First-principles data

When magnesium antimonide (Fdd2, No. 43) is calculated with DFT (r2SCAN), the ΔE_f is -0.47 eV atom⁻¹. As measured, Mg3Sb2 (α, P-3m1) has a formation enthalpy of -71.74 kcal/mol (298 K). We ran DFT (r2SCAN) on ThRu2B2 (Fddd, No. 70) (remark: metallic, and in good metals electrons carry most of the heat) and found that its B/G is 3.43, its longitudinal wave velocity is 5.26 km s⁻¹, its v_t is 2.41 km s⁻¹, its average sound velocity is 2.71 km s⁻¹, its T_D is 329 K and its κ_L,min is 0.93 W/(m K). When Ca(001) in contact with Al-ended Ti2AlC(0001) is calculated with r2SCAN+rVV10, the separation work is 1.35 J/m2, the work of adhesion (capped at twice the metal surface energy) is 1.10 J/m2, the wetting angle θ is 0 degrees and the interface spacing is 2.68 angstrom. When C4H4ClN3 (P2_1/c, No. 14) is calculated with r2SCAN+rVV10, the electron density-of-states effective mass is 11 mₑ, the effective conduction band density of states (300 K) is 8.6e+20 per cm³, the spacing of the two lowest CBs is 0.00 eV, the valence-band hole effective mass is 11 mₑ, the effective hole mass for density of states calculations is 12 mₑ and the VB effective density of states at 300 K is 1.1e+21 per cm³.